Simulation summary

## tetragonal SrFe₂As₂ (I4/mmm, no. 139)
GGA-PBEsol results
unit cell volume (Z = 2): 173.4 Å³

## MnCoGa (I4mm)
r²SCAN results
volume of the unit cell: 76.80 Å³
number of formula units Z: 2

## monoclinic ordered As₂Te₂Se₀.₅S₀.₅ (P2/m, no. 10)
r2SCAN+D3(BJ) results
conventional cell volume (10 atoms): 260.1 Å³
volume per atom: 26.01 Å³

## HfTe2 (P-3m1)
optB88-vdW results
conventional cell volume (3 atoms): 95.14 Å³

## cubic MgZrRu₂ (Fm3̄m, no. 225)
GGA-PBE results
unit cell volume: 260.5 Å³
number of atoms in the cell: 16

## tetragonal TaRhNi₂ (I4/mmm, no. 139)
rMS-RPBEl results
volume of the unit cell: 103.1 Å³
number of formula units Z: 2

## trigonal In₃AlSb₃P (P3m1, no. 156)
r²SCAN results
cell volume V: 250.3 Å³
number of formula units Z: 1

## triclinic PbSnGePAs (P1, no. 1)
GGA-PBEsol results
remark: doubtful: it relaxed to a cell whose proportions differ from the given one's by over 8%
volume of the unit cell (Z = 1): 129.6 Å³

## triclinic Pb₄MgSe₃S₂ (P1, no. 1)
r²SCAN results
unit cell volume: 269.9 Å³
number of atoms in the cell: 10

## BeS2O7 (P-421m)
r2SCAN+rVV10 results
conventional cell volume (Z = 2): 232.8 Å³

## triclinic BiTiO₃ (P1̄, no. 2)
r2SCAN+U+rVV10 results
volume of the unit cell: 1117 Å³
number of formula units Z: 16

## orthorhombic BaSr₂O₃ (Immm, no. 71)
HSE results
volume of the conventional unit cell: 234.1 Å³
number of atoms in the cell: 12

## monoclinic CoPtCu₁₀ (C2/m, no. 12)
r²SCAN results
volume of the conventional unit cell (Z = 2): 284.9 Å³
volume per atom: 11.87 Å³

## monoclinic NbZrSe₂Te₂ (C2/m, no. 12)
HSE06+D3(BJ) results
cell volume (12 atoms): 284.5 Å³

## tetragonal Al₈Pb (I4/mmm, no. 139)
r2SCAN+rVV10 results
conventional cell volume: 319.7 Å³
number of atoms in the cell: 18
volume per atom: 17.76 Å³

## La2ZnPbSi2 (Imm2)
GGA-PBEsol results
volume of the conventional unit cell (12 atoms): 285.2 Å³
volume per atom: 23.77 Å³

## cubic Ru₃Si (Fm3̄m, no. 225)
PET-OMat-S (machine-learned potential) results
volume of the unit cell: 218.5 Å³
number of atoms in the cell: 16
volume per atom: 13.65 Å³

## tetragonal CdTi₂Mo (P4/mmm, no. 123)
PET-OMat-S (machine-learned potential) results
cell volume V (4 atoms): 70.33 Å³
volume per atom: 17.58 Å³

## orthorhombic Fe₃Pd₂Ni (Imma, no. 74)
r²SCAN results
volume of the unit cell (24 atoms): 309.3 Å³

## MnCrF5 (C2/c)
r2SCAN+U results
unit-cell volume: 362.0 Å³
number of formula units Z: 4

## tetragonal MnPt₇ (P4/mmm, no. 123)
r²SCAN results
conventional cell volume: 121.0 Å³
number of atoms in the cell: 8

## kappa-phase Hf₉Mo₄Co
r2SCAN+rVV10 results
conventional cell volume (Z = 2): 539.6 Å³

## V4Au5 (I4/mmm)
GGA-PBEsol results
cell volume V: 275.6 Å³
number of formula units Z: 2
volume per atom: 15.31 Å³

## monoclinic Au₂AlGaGe₂Se₈ (C2, no. 5)
r²SCAN results
volume of the unit cell: 699.0 Å³
number of formula units Z: 2